DFT results

8H-ZnS by r²SCAN (remark: signs depend on the cell's orientation) → 33 component of the linear electro-optic tensor r -2.07 pm/V, 13 component of the linear electro-optic tensor r 1.01 pm/V, 51 component of the linear electro-optic tensor r 1.00 pm/V
LiAsSe2 (#9) by r²SCAN (remark: signs depend on the cell's orientation) → 33 component of the linear electro-optic tensor r -17.6 pm/V, 23 component of the linear electro-optic tensor r 8.84 pm/V, 31 component of the linear electro-optic tensor r 8.31 pm/V, 51 component of the linear electro-optic tensor r -7.65 pm/V, 53 component of the linear electro-optic tensor r 7.60 pm/V, 13 component of the linear electro-optic tensor r -5.61 pm/V
MgTiSiO5 (#9) by r²SCAN (remark: signs depend on the cell's orientation) → 23 component of the linear electro-optic tensor r -8.80 pm/V, 21 component of the linear electro-optic tensor r 1.73 pm/V, 42 component of the linear electro-optic tensor r -1.50 pm/V, 62 component of the linear electro-optic tensor r -0.38 pm/V
RbSbB2O6 (Cc) by r²SCAN (remark: signs depend on the cell's orientation) → 62 component of the linear electro-optic tensor r 0.22 pm/V, 33 component of the linear electro-optic tensor r -0.13 pm/V, 21 component of the linear electro-optic tensor r -0.13 pm/V, 53 component of the linear electro-optic tensor r -0.05 pm/V
LaYO2Te (#107) by r²SCAN (remark: signs depend on the cell's orientation) → 33 component of the linear electro-optic tensor r 1.89 pm/V, 51 component of the linear electro-optic tensor r -0.80 pm/V, 13 component of the linear electro-optic tensor r -0.44 pm/V
BaSr2MoN4 (#31) by r²SCAN (remark: signs depend on the cell's orientation) → 33 component of the linear electro-optic tensor r 6.58 pm/V, 23 component of the linear electro-optic tensor r -2.63 pm/V, 13 component of the linear electro-optic tensor r -2.06 pm/V, 51 component of the linear electro-optic tensor r -1.98 pm/V, 42 component of the linear electro-optic tensor r -1.86 pm/V
AgMg2AlS4 (I-42m) by r²SCAN (remark: signs depend on the cell's orientation) → 63 component of the linear electro-optic tensor r 0.65 pm/V, 41 component of the linear electro-optic tensor r 0.51 pm/V
Ba4Si2Te5Se3 (#1) by r²SCAN and r²SCAN+rVV10 (remark: signs depend on the cell's orientation) → 51 component of the linear electro-optic tensor r -0.22 pm/V, 23 component of the linear electro-optic tensor r -0.18 pm/V, 41 component of the linear electro-optic tensor r 0.11 pm/V, 52 component of the linear electro-optic tensor r -0.06 pm/V, 12 component of the linear electro-optic tensor r 0.04 pm/V, 63 component of the linear electro-optic tensor r 0.03 pm/V
RuAsP (#31) by r²SCAN (remark: signs depend on the cell's orientation) → 33 component of the linear electro-optic tensor r -0.93 pm/V, 13 component of the linear electro-optic tensor r -0.82 pm/V, 23 component of the linear electro-optic tensor r -0.65 pm/V, 51 component of the linear electro-optic tensor r -0.42 pm/V, 42 component of the linear electro-optic tensor r -0.18 pm/V
BaGaF5 (#19) by r²SCAN (remark: signs depend on the cell's orientation) → 52 component of the linear electro-optic tensor r -0.64 pm/V, 41 component of the linear electro-optic tensor r -0.39 pm/V, 63 component of the linear electro-optic tensor r -0.19 pm/V
BaZnB2O5 (#5) by r²SCAN (remark: signs depend on the cell's orientation) → 43 component of the linear electro-optic tensor r -0.70 pm/V, 32 component of the linear electro-optic tensor r -0.49 pm/V
MgZnS2 (#8) by r²SCAN (remark: signs depend on the cell's orientation) → 21 component of the linear electro-optic tensor r -0.48 pm/V, 13 component of the linear electro-optic tensor r 0.48 pm/V, 62 component of the linear electro-optic tensor r -0.46 pm/V, 51 component of the linear electro-optic tensor r 0.29 pm/V, 11 component of the linear electro-optic tensor r 0.29 pm/V, 33 component of the linear electro-optic tensor r -0.18 pm/V
SrSi7P10 (#1) by r²SCAN (remark: signs depend on the cell's orientation) → 11 component of the linear electro-optic tensor r 4.54 pm/V, 32 component of the linear electro-optic tensor r 3.04 pm/V, 43 component of the linear electro-optic tensor r 2.59 pm/V, 13 component of the linear electro-optic tensor r -2.31 pm/V, 51 component of the linear electro-optic tensor r -2.27 pm/V, 62 component of the linear electro-optic tensor r -1.70 pm/V
BiS2 (#4) by r²SCAN and r²SCAN+rVV10 (remark: signs depend on the cell's orientation) → 63 component of the linear electro-optic tensor r -0.01 pm/V, 41 component of the linear electro-optic tensor r -0.01 pm/V
Cd3Se2S (#9) by r²SCAN and r²SCAN+rVV10 (remark: signs depend on the cell's orientation) → 51 component of the linear electro-optic tensor r -2.10 pm/V, 13 component of the linear electro-optic tensor r -2.10 pm/V, 31 component of the linear electro-optic tensor r 0.02 pm/V, 53 component of the linear electro-optic tensor r 0.00 pm/V
NaHSO4·H2O (Cc) by r²SCAN (remark: signs depend on the cell's orientation) → 33 component of the linear electro-optic tensor r 1.48 pm/V, 53 component of the linear electro-optic tensor r -1.43 pm/V, 31 component of the linear electro-optic tensor r -1.32 pm/V, 62 component of the linear electro-optic tensor r -1.21 pm/V, 21 component of the linear electro-optic tensor r -1.10 pm/V, 23 component of the linear electro-optic tensor r 0.99 pm/V
CaBi2SnO6 (R3) by r²SCAN (remark: signs depend on the cell's orientation) → 51 component of the linear electro-optic tensor r -12.6 pm/V, 13 component of the linear electro-optic tensor r -11.8 pm/V, 33 component of the linear electro-optic tensor r -11.0 pm/V, 22 component of the linear electro-optic tensor r -7.65 pm/V, 41 component of the linear electro-optic tensor r -3.78 pm/V, 11 component of the linear electro-optic tensor r -3.59 pm/V
low-temperature argyrodite Li6AsS5I by r²SCAN (remark: signs depend on the cell's orientation) → 53 component of the linear electro-optic tensor r -0.60 pm/V, 31 component of the linear electro-optic tensor r -0.53 pm/V, 42 component of the linear electro-optic tensor r -0.42 pm/V, 23 component of the linear electro-optic tensor r -0.05 pm/V
GaAlSb2 (I-42d) by r²SCAN and r²SCAN+rVV10 (remark: signs depend on the cell's orientation) → 63 component of the linear electro-optic tensor r -3.01 pm/V, 41 component of the linear electro-optic tensor r -2.99 pm/V
ZnIn2SnO6 (#146) by r²SCAN (remark: signs depend on the cell's orientation) → 13 component of the linear electro-optic tensor r -2.01 pm/V, 33 component of the linear electro-optic tensor r -1.86 pm/V, 11 component of the linear electro-optic tensor r -0.60 pm/V, 51 component of the linear electro-optic tensor r -0.40 pm/V, 22 component of the linear electro-optic tensor r -0.19 pm/V, 41 component of the linear electro-optic tensor r 0.14 pm/V
metanatrolite (Na2Al2Si3O10) (#5) by r²SCAN (remark: signs depend on the cell's orientation) → 32 component of the linear electro-optic tensor r 0.00 pm/V, 22 component of the linear electro-optic tensor r 0.00 pm/V
Na2PtF6 (#150) by r²SCAN (remark: signs depend on the cell's orientation) → 41 component of the linear electro-optic tensor r -0.64 pm/V, 11 component of the linear electro-optic tensor r 0.12 pm/V
Li8N2Se (#109) by r²SCAN (remark: signs depend on the cell's orientation) → 13 component of the linear electro-optic tensor r 0.82 pm/V, 33 component of the linear electro-optic tensor r -0.58 pm/V, 51 component of the linear electro-optic tensor r 0.39 pm/V
Ag5BiF8 (#119) by r²SCAN (remark: signs depend on the cell's orientation) → 51 component of the linear electro-optic tensor r 0.56 pm/V, 13 component of the linear electro-optic tensor r -0.13 pm/V